[r2SCAN] LaRh2Bi (Pnma): DOS at the Fermi level (SOC included) = 0.82 per eV per atom
[r2SCAN] Sc7Ir2Se2 (Imm2): DOS at the Fermi level (SOC included) = 0.51 per eV per atom